When Bi2BrF5 (Immm, #71) is calculated with r2SCAN, the quadrupole coupling size (Br) is 149 MHz and the highest NQR line (Br) is 75.8 MHz.

When K3LiZn2H8 (P-3m1, #164) is calculated with r2SCAN, the quadrupole coupling size (Zn) is 11.9 MHz and the highest NQR line (Zn) is 3.58 MHz.

When C12H34Gd2N2O26P4 (P-1, #2) is calculated with r²SCAN+rVV10, the quadrupole coupling size (Gd) is 331 MHz and the highest NQR line (Gd) is 171 MHz.

We ran r2SCAN on Sc8CP3S3 (R-3m, #166) and found that its quadrupole coupling size (S) is 1.33 MHz and its highest NQR line (S) is 0.667 MHz.

When Sc2HfSi2 (P4/mbm, #127) is calculated with r2SCAN, the quadrupole coupling size (Hf) is 1338 MHz, the highest NQR line (Hf) is 287 MHz, the field gradient Vzz (Si) is 2.18 ×10²¹ V/m² and the field gradient's asymmetry (Si) is 0.98.

We ran r2SCAN on Mn2CoRu (P4/mmm, #123) and found that its quadrupole coupling size (Co) is 15.9 MHz, its highest NQR line (Co) is 3.41 MHz, its field gradient Vzz (Ru) is -0.91 ×10²¹ V/m², its field gradient's asymmetry (Ru) is 0.00, its quadrupole coupling size (Ru) is 10.1 MHz and its highest NQR line (Ru) is 3.04 MHz.

When CaMg2MnH8 (P-3m1, #164) is calculated with r2SCAN, the quadrupole coupling size (Mg) is 3.28 MHz, the highest NQR line (Mg) is 0.983 MHz, the field gradient Vzz (Mn) is 9.75 ×10²¹ V/m², the field gradient's asymmetry (Mn) is 0.00, the quadrupole coupling size (Mn) is 77.8 MHz and the highest NQR line (Mn) is 23.3 MHz.

We ran r2SCAN on RbK3(SO4)2 (P-3m1, #164) and found that its quadrupole coupling size (S) is 1.47 MHz and its highest NQR line (S) is 0.733 MHz.

We ran r2SCAN on Y4CuS2 (Cmcm, #63) and found that its quadrupole coupling size (S) is 0.396 MHz and its highest NQR line (S) is 0.209 MHz.

When La2MgPt3Sn4 (P-4m2, #115) is calculated with r2SCAN, the quadrupole coupling size (Mg) is 3.84 MHz and the highest NQR line (Mg) is 1.15 MHz.

When Hf3Ni2RhGa3 (P-62m) is calculated with r2SCAN, the quadrupole coupling size (Ni) is 22.6 MHz, the highest NQR line (Ni) is 11.3 MHz, the field gradient Vzz (Rh) is 10.9 ×10²¹ V/m², the field gradient's asymmetry (Rh) is 0.00, the field gradient Vzz (Ga) is 3.61 ×10²¹ V/m² and the field gradient's asymmetry (Ga) is 0.05.

When Sr2ZnIn7 (P-4m2, #115) is calculated with r2SCAN, the quadrupole coupling size (Zn) is 10.8 MHz and the highest NQR line (Zn) is 3.24 MHz.

We ran r²SCAN+U on NaBaPuCl6 (P-31c, #163) and found that its quadrupole coupling size (Ba) is 2.28 MHz, its highest NQR line (Ba) is 1.14 MHz, its field gradient Vzz (Cl) is 3.96 ×10²¹ V/m², its field gradient's asymmetry (Cl) is 0.74, its quadrupole coupling size (Cl) is 7.82 MHz and its highest NQR line (Cl) is 4.25 MHz.

We ran r2SCAN on CoNi (C2/m) and found that its quadrupole coupling size (Ni) is 1.79 MHz and its highest NQR line (Ni) is 1.03 MHz.

When Pd2Pt3Ge2 (C2/m, #12) is calculated with r2SCAN, the quadrupole coupling size (Ge) is 26.0 MHz and the highest NQR line (Ge) is 4.25 MHz.

When Ti3V3Au2 (R32, #155) is calculated with r2SCAN, the quadrupole coupling size (V) is 4.57 MHz and the highest NQR line (V) is 0.978 MHz.

We ran r2SCAN on Mg2Zr4Ti (Cmmm, #65) and found that its quadrupole coupling size (Ti) is 3.40 MHz and its highest NQR line (Ti) is 0.727 MHz.

When Y3IrAg2In3 (P-62m, #189) is calculated with r2SCAN, the quadrupole coupling size (In) is 39.8 MHz and the highest NQR line (In) is 6.41 MHz.

When BaBiInBr6 (P-31c, #163) is calculated with r²SCAN+rVV10, the quadrupole coupling size (Bi) is 16.7 MHz, the highest NQR line (Bi) is 2.79 MHz, the field gradient Vzz (In) is 1.56 ×10²¹ V/m², the field gradient's asymmetry (In) is 0.00, the quadrupole coupling size (In) is 29.2 MHz and the highest NQR line (In) is 4.86 MHz.

When La2NiHfS5 (Cmc21, #36) is calculated with r2SCAN, the quadrupole coupling size (Hf) is 1301 MHz and the highest NQR line (Hf) is 262 MHz.

We ran r²SCAN+rVV10 on Rb2HfI2Cl4 (I4/mmm, #139) and found that its quadrupole coupling size (Hf) is 1695 MHz, its highest NQR line (Hf) is 363 MHz, its field gradient Vzz (I) is 20.9 ×10²¹ V/m², its field gradient's asymmetry (I) is 0.00, its quadrupole coupling size (I) is 348 MHz and its highest NQR line (I) is 104 MHz.

When Ca2Sc2Sb2P (I4/mmm, #139) is calculated with r²SCAN+rVV10, the quadrupole coupling size (Sc) is 49.5 MHz, the highest NQR line (Sc) is 10.5 MHz, the field gradient Vzz (Sb) is -6.37 ×10²¹ V/m², the field gradient's asymmetry (Sb) is 0.00, the quadrupole coupling size (Sb) is 83.6 MHz and the highest NQR line (Sb) is 25.1 MHz.

We ran r2SCAN on Gd2Zr2O7 (Fd-3m) and found that its quadrupole coupling size (Zr) is 66.2 MHz and its highest NQR line (Zr) is 19.9 MHz.

When Rh3SnB (R-3m, #166) is calculated with r2SCAN, the quadrupole coupling size (B) is 0.564 MHz and the highest NQR line (B) is 0.282 MHz.